BaGaAlO<sub>4</sub> [C2] / r2SCAN (remark: signs depend on the cell's orientation) / piezoelectric constant e<sub>34</sub> 0.14 C/m² / piezoelectric constant e<sub>36</sub> 0.17 C/m²
La<sub>5</sub>Mo<sub>4</sub>O<sub>16</sub> [P1] / r²SCAN+U and PBEsol+U (remark: signs depend on the cell's orientation) / piezoelectric constant e<sub>31</sub> -0.12 C/m² / piezoelectric constant e<sub>32</sub> -0.08 C/m² / piezoelectric constant e<sub>33</sub> 0.19 C/m² / piezoelectric constant e<sub>34</sub> -0.12 C/m² / piezoelectric constant e<sub>35</sub> 0.01 C/m² / piezoelectric constant e<sub>36</sub> -0.02 C/m²